RuCoPbO6 (P312), at 8 GPa; PBEsol+DMFT; largest paramagnetic-state d-shell local moment at long times: 2.290 μB; highest instantaneous on-site magnetic moment of the d electrons: 2.628 μB
monoclinic AlNbO4 (C2/m); r²SCAN; enthalpy of formation: -3.0 eV per atom
WAl5 (P6322), Re substitutional on W, 25% Re; PBEsol; electronic DOS in a window of about ±0.4 eV centered on the Fermi energy: 0.208 states/eV per atom
Sr2Rh4AgSn3 (P-4m2); r²SCAN; L* (CIELAB colour): 78; CIE a*: 0.00; b*: 3; CIE 1976 a,b chroma: 3
Cu3Au2Zn4 (C2/m); r²SCAN; C11: 189 GPa; C12: 130 GPa; C13: 101 GPa; C22: 155 GPa; C23: 128 GPa; C33: 172 GPa
AgF3 (Im-3); r²SCAN; energy above the convex hull: 0.0 meV per atom; mass density: 4.33 g/cm³
Ti6Ga2As (P-62m); r²SCAN; C11: 240 GPa; C12: 81.2 GPa; C13: 96.0 GPa; C33: 193 GPa; C44: 90.7 GPa
FeCo3Al4 (P4/mmm); r²SCAN; root-mean-square displacement of Fe along one axis at 0 K: 0.040 Å; root-mean-square displacement of Co along one axis at 0 K: 0.037 Å; root-mean-square displacement of Al along one axis at 0 K: 0.046 Å
MnReGa2Si2 (Imma); SOGGA11; enthalpy of formation: -0.2 eV per atom
Rb3BS3 (P21/c); r2SCAN+rVV10; shear modulus: 8.7 GPa; Young's modulus: 22.4 GPa; negative ratio of transverse to axial strain: 0.29; mass density: 2.97 g/cm³; incompressibility K: 15.7 GPa; universal anisotropy index (5G_V/G_R + K_V/K_R − 6): 1.7
Ti4ZnC2S (P-6m2); r²SCAN; EFG tensor eigenvalue V_zz for S: 2.74 ×10²¹ V/m²; S quadrupolar asymmetry parameter η_Q: 0.00; magnitude of C_Q(S): 4.60 MHz; highest pure quadrupole resonance frequency of sulfur: 2.30 MHz
P2O5 (Pmn21); r2SCAN+rVV10; mass density: 2.44 g/cm³; decomposition energy ΔE_d (compound minus competing phases): 73 meV per atom; cohesive energy (E_coh): 5.14 eV per atom [measured: P2O5 (phase not stated): cohesive energy = 3385.8 kJ/mol (atomization enthalpy from thermochemical formation enthalpies); P4O10 (H-form, R3c): density = 2.3 g/cm³]
MnRh4Ga3 (R-3m); r²SCAN; EFG tensor eigenvalue V_zz for Mn: 0.02 ×10²¹ V/m²
BaPtN (P42/mmc); r²SCAN; enthalpy of formation: -0.8 eV per atom
pyrophanite (MnTiO3) (R-3); r²SCAN; average spin moment per Mn atom including induced moments: 4.95 μB
RbLaTeCl2 (Cmcm); r2SCAN+rVV10 shifted to the HSE06 gap; calculated energy difference ΔE (absorption onset minus band gap): 0.00 eV; energy at which direct absorption first reaches 10 per micrometre: 3.65 eV; direct-transition absorption coefficient α(589 nm): 5.6 per μm; maximum theoretical PV efficiency for a 0.5-micrometer-thick absorber (direct absorption only): 25.2 %
Ba2AlSbO6 (Fm-3m); r²SCAN; dE_g/dT at 300 K: -0.75 meV/K; energy gap shift due to zero-point motion: -463 meV; vibrational correction to the energy gap at 300 K including zero-point motion: -577 meV; thermal shift of the energy gap on going from 0 to 300 K: -114 meV; isotropic average of the electronic dielectric tensor: 4.10
Rb2BaMo2O8 (R-3m); r²SCAN; shear modulus: 15.5 GPa; Young's modulus: 40.9 GPa; negative ratio of transverse to axial strain: 0.32; mass density: 4.41 g/cm³; incompressibility K: 37.2 GPa; universal anisotropy index (5G_V/G_R + K_V/K_R − 6): 0.26
orthorhombic MgGeN2 (Pna21), at 300 K; r²SCAN; lattice thermal conductivity along the a axis: 63 W/m·K; κ_L,b: 66 W/m·K; c-axis phonon thermal conductivity k_ph: 68 W/m·K
ZnMnWO6 (P42nm); r2SCAN+U and HSE06 (remark: signs depend on the cell's orientation); piezoelectric modulus e15: 0.63 C/m²; piezoelectric modulus e31: 0.65 C/m²; piezoelectric modulus e33: 0.35 C/m²
Sr2CuGa (R3m); r2SCAN+rVV10 (remark: metallic, and in good metals electrons carry most of the heat); electronic thermal conductivity at 300 K from the Wiedemann–Franz law (r2SCAN): 16 W/m·K; K/G: 2.20; v_l: 3.03 km s⁻¹; shear sound velocity: 1.61 km s⁻¹; average speed of sound: 1.80 km s⁻¹; T_D: 167 K; glass limit of κ_lat: 0.34 W/m·K
MoRu5Al4 (P4/mmm); vdW-DF3-opt2 (remark: doubtful: it includes the strain energy of another functional's geometry); enthalpy of formation: -0.5 eV per atom
Ag3TlZrS4 (P-43m); DD-PBE0; calculated E_g (direct): 3.684 eV
Ag3NiBr2F6 (C2/m); r2SCAN+U; EFG tensor eigenvalue V_zz for Ni: 5.95 ×10²¹ V/m²; Ni quadrupolar asymmetry parameter η_Q: 0.15; magnitude of C_Q(Ni): 23.3 MHz; highest pure quadrupole resonance frequency of nickel: 11.7 MHz; EFG tensor eigenvalue V_zz for Br: -29.1 ×10²¹ V/m²; Br quadrupolar asymmetry parameter η_Q: 0.79